Crystal & Space group & Method & Peak center of the strongest Raman line [cm⁻¹] & Strongest Raman peak area as % of total spectral area & Scattering efficiency of the strongest Raman-active phonon [×10⁻⁹ per cm per sr] & Raman scattering efficiency integrated over the whole spectrum [×10⁻⁹ per cm per sr] & Mean optical dielectric constant \\
\hline
orthorhombic HgSrGeSe$_{4}$ & Ama2, #40 & r2SCAN+rVV10 and r2SCAN & 195 & 27 & 4300 & 16000 & 6.77 \\
rhombohedral SnBi$_{2}$SrO$_{6}$ & R3, #146 & r²SCAN & 73 & 34 & 1200 & 3500 & 5.08 \\